Calculated properties

Compound, Symmetry, Method, Remark, Net moment [μB/formula unit]
AlCuCo, "P3m1, trigonal", DFT (PBEsol), another spin order may be lower, 0.98
Fe4Co8SiGe3, "Pm-3m, cubic", DFT (PBEsol), -, 21.08
MnCu4Se4, "I-42m, tetragonal", DFT (r2SCAN), -, 3.13
Zr5TiN2, P-6m2, DFT (r2SCAN), the magnetic order is undecided, 0.43